Simulation summary

compound	space group	method	result
Sr4N2IBr	R-3m, no. 166	r²SCAN + SOC	spin-splitting energy ΔE (VB) 0.00 meV; valence-band linear Rashba/Dresselhaus spin-splitting coefficient 0.00 eV Å; CB spin splitting 0.00 meV; spin-splitting coefficient α for conduction electrons 0.00 eV Å
Be2ZnHgSe4	I-4	r2SCAN	theoretical minimum vertical band gap 2.037 eV
SrTl(111)/Au(111) junction	-	r²SCAN+rVV10	work of separation W_sep 1.97 J m⁻²; shortest nearest-neighbour distance across the interface 2.83 angstrom; contact potential difference (CPD) -1.67 eV
Pt8Cu2Al	C2/m, no. 12	r2SCAN	ħω_p (intraband, unscreened) 3.27 eV; lowest bare plasma energy over all polarisations 3.21 eV; −ε1/ε2 at 633 nm 0.50; solar absorptance of an opaque sample 30 %; visible transmittance T_vis at a film thickness of 10 nm 16 %; hyperbolic spectral bandwidth Δ(ħω) 0.00 eV
LaY2In	Immm, no. 71	r2SCAN	D(EF) 1.13 per eV per atom
SrPdPtAl5	Imm2, no. 44	r2SCAN	partial DOS of Sr 4d states at EF per eV and Sr atom 0.27; partial DOS of Pd 4d states at EF per eV and Pd atom 0.13; partial DOS of Pt 5d states at EF per eV and Pt atom 0.17; partial DOS of Al 3p states at EF per eV and Al atom 0.26
Cu6Sn5(100)/V3Sn(110) junction	-	r²SCAN+rVV10	work of separation W_sep 3.83 J m⁻²; shortest nearest-neighbour distance across the interface 2.49 angstrom; contact potential difference (CPD) 0.66 eV
Ag3Au4Al2	C2/m, no. 12	r2SCAN	ħω_p (intraband, unscreened) 7.35 eV; lowest bare plasma energy over all polarisations 5.71 eV; −ε1/ε2 at 633 nm 1.0; solar absorptance of an opaque sample 24 %; visible transmittance T_vis at a film thickness of 10 nm 28 %; hyperbolic spectral bandwidth Δ(ħω) 0.00 eV